{"compound": "Ca4Al2Si2O11", "space_group": "C2", "system": "holes", "method": "r2SCAN with spin–orbit coupling", "Seebeck coefficient at 300 K (doping 1e+18 per cm³) [μV/K]": 792, "Seebeck coefficient at 300 K (doping 1e+19 per cm³) [μV/K]": 593, "Seebeck coefficient at 300 K (doping 1e+20 per cm³) [μV/K]": 395, "Seebeck coefficient at 300 K (doping 1e+21 per cm³) [μV/K]": 196}
{"compound": "C14H13NO", "space_group": "Pc", "method": "r2SCAN+rVV10", "energy above hull [meV/atom]": 157, "cohesive energy [eV/atom]": 5.13, "density [g/cm³]": 1.36}
{"compound": "KTi2H2F11", "space_group": "P-1", "system": "(110) surface, ending in F (out of 3 F) over H, F, 2 F (out of 3 F) and K, from the bulk band edges", "method": "HSE", "surface ionization energy [eV]": 11.20}
{"compound": "Ca3In2Si3O12", "space_group": "Ia-3d", "system": "O-site N (N_O)", "method": "r2SCAN with HSE06 band edges", "zero phonon line (hole capture at charge -1) [eV]": 2.98, "relaxation energy (hole capture at charge -1) [eV]": 1.14, "mean phonon energy (hole capture at charge -1) [meV]": 69, "lower bound on the Huang Rhys factor (hole capture at charge -1)": 16.5, "classical barrier to nonradiative capture (hole capture at charge -1) [eV]": 0.75, "emission peak if radiative (hole capture at charge -1) [eV]": 1.84}
{"compound": "CaPd2Ga2", "space_group": "P4/nmm", "method": "r²SCAN", "nearest neighbours (Pd–Ga) [Å]": 2.50, "nearest neighbours (Ca–Pd) [Å]": 3.17}
{"compound": "NpAm6O12", "space_group": "R-3", "method": "r²SCAN", "mean on site force constant (Np) [N/m]": 528, "mean on site force constant (Am) [N/m]": 208, "mean on site force constant (O) [N/m]": 121}
{"compound": "Na4FeOsW2O12", "space_group": "P-1", "method": "r2SCAN+U", "shear modulus [GPa]": 95, "Young's modulus [GPa]": 232}
{"compound": "Zr2TaGe2", "space_group": "P4/mbm", "method": "r²SCAN", "plasma frequency [eV]": 3.45, "rms Fermi velocity [×10⁵ m/s]": 4.91, "resistivity times mean free path [×10⁻¹⁶ Ω m²]": 21.0, "lowest plasma frequency [eV]": 3.26, "highest plasma frequency [eV]": 3.55, "resistivity times mean free path along best axis [×10⁻¹⁶ Ω m²]": 20.1}
{"compound": "tetragonal Fe2B", "system": "dilute Fe-site Nb (Nb_Fe)", "method": "r²SCAN", "remark": "with a chemical potential of -0.19 eV for the replaced atom", "heat of solution from its element [eV]": 0.69}
{"compound": "GeNb2O6", "space_group": "C2/c", "method": "r²SCAN", "electron mass (along b) [m_e]": 1.7, "electron mass (at 34° from the normal to the ab plane) [m_e]": 1.7, "electron mass (at 34° from a) [m_e]": 2.7}
{"compound": "Sr2PdGe3", "space_group": "Fmmm", "method": "r²SCAN", "interband ε2 (3 eV)": 11, "interband ε2 (5 eV)": 6.1}
{"compound": "Y3Ga5O12", "space_group": "Ia-3d", "experiment": "bulk modulus 175 GPa (garnet, single crystal, from measured elastic constants, Brillouin scattering)", "method": "r2SCAN+rVV10", "bulk modulus [GPa]": 180}